{"formula": "NaYO2", "sg": "C2/c", "xc": "GW (G₀W₀@r2SCAN)", "calculated energy gap [eV]": 6.8}
{"formula": "Ca2AuAs", "sg": "R3m", "xc": "GGA-PBEsol", "polycrystalline shear modulus in the Voigt-Reuss-Hill approximation [GPa]": 16.86, "Young's modulus (Voigt–Reuss–Hill average) [GPa]": 44.30, "elastic stiffness constant C11 [GPa]": 65.36, "elastic stiffness constant C12 [GPa]": 31.58, "elastic stiffness constant C13 [GPa]": 27.10, "elastic stiffness constant C33 [GPa]": 56.60}
{"formula": "melt-quenched amorphous Y–O (40 at.% Y and 60 at.% O)", "case": "Al(Y) defect, mean over sites", "xc": "HSE06 hybrid DFT", "remark": "this method failed its lab check; a learned potential made the glass; the carrier often lies away from the defect", "(0/+) level relative to the valence band maximum [eV]": 0.91, "(0/+) level's depth below the conduction band minimum [eV]": 4.29, "(-/0) level relative to the valence band maximum [eV]": 4.80, "(-/0) level's depth below the conduction band minimum [eV]": 0.39}
{"formula": "hexagonal GaTe", "sg": "P6_3/mmc", "case": "O(Te) defect, in the growth that favours it most", "xc": "r2SCAN+rVV10 with HSE06 band edges", "formation energy for E_F in the middle of the band gap [eV]": 1.41}
{"formula": "In2CrS4", "sg": "Imma", "xc": "PBEsol+DMFT at 600 K with a fixed double counting", "share of the density of states projected onto magnetic ions at the poorer gap edge in dynamical mean-field theory (0 if there is no gap or a wide band sets it) [%]": 0.00, "DMFT lasting moment m averaged over the Cr sites [Bohr magnetons]": 3.90}
{"formula": "NiSnTe3", "sg": "P6_3/mmc", "xc": "r2SCAN+rVV10", "magnetization M [Bohr magnetons per atom]": 0.0}
{"formula": "LaSnSb", "sg": "Cmcm", "xc": "r2SCAN+rVV10", "EFG tensor eigenvalue V_zz for La [×10²¹ V/m²]": 5.03, "La-site field-gradient asymmetry parameter": 0.21, "magnitude of C_Q(La) [MHz]": 25.1, "highest nuclear quadrupole resonance frequency of lanthanum [MHz]": 5.35, "EFG tensor eigenvalue V_zz for Sn [×10²¹ V/m²]": -17.0, "Sn-site field-gradient asymmetry parameter": 0.01}
{"formula": "CaRu2GeP", "sg": "I4mm", "case": "(103) surface, Ru-terminated, with P beneath and, on the other side, Ru-terminated, with Ge beneath", "xc": "r2SCAN meta-GGA", "avg. surface energy γ_s [J/m2]": 1.35, "mean surface stress (f_xx + f_yy)/2 (tension positive) [N/m]": 1.0}
{"formula": "CaLa2N", "sg": "R-3m", "xc": "r2SCAN+rVV10", "interband imaginary permittivity ε″ at 0.5 eV": 46, "interband imaginary permittivity ε″ at 0.75 eV": 34, "interband imaginary permittivity ε″ at 1 eV": 31, "interband imaginary permittivity ε″ at 1.25 eV": 21, "interband imaginary permittivity ε″ at 1.5 eV": 15, "interband imaginary permittivity ε″ at 2 eV": 6.2}
{"formula": "VSb2", "sg": "C2/m", "xc": "r2SCAN meta-GGA", "orbital-resolved DOS at E_F for V 3d (eV⁻¹ per V atom)": 0.45, "orbital-resolved DOS at E_F for Sb 5s (eV⁻¹ per Sb atom)": 0.006, "orbital-resolved DOS at E_F for Sb 5p (eV⁻¹ per Sb atom)": 0.057}
{"formula": "Nd2GeB2O8", "sg": "Pbcn", "xc": "r2SCAN meta-GGA", "EFG tensor eigenvalue V_zz for Ge [×10²¹ V/m²]": -6.08, "Ge-site field-gradient asymmetry parameter": 0.22, "magnitude of C_Q(Ge) [MHz]": 28.8, "highest nuclear quadrupole resonance frequency of germanium [MHz]": 4.79, "EFG tensor eigenvalue V_zz for B [×10²¹ V/m²]": -0.63, "B-site field-gradient asymmetry parameter": 0.34}
{"formula": "KPbInCl6", "sg": "P-31c", "xc": "HSE06 hybrid DFT", "calculated energy gap [eV]": 4.7}